Formula, Symmetry, Functional, Vibrational free energy F_vib at T = 50 K [meV per atom], Vibrational free energy F_vib at T = 100 K [meV per atom], Vibrational free energy F_vib at T = 200 K [meV per atom], Vibrational free energy F_vib at T = 298 K [meV per atom], Vibrational free energy F_vib at T = 600 K [meV per atom], Vibrational free energy F_vib at T = 1000 K [meV per atom]
Tm₂Cu(SO₄)₂(TeO₃)₂, #2, DFT-r2SCAN, 79, 77, 67, 50, -36, -203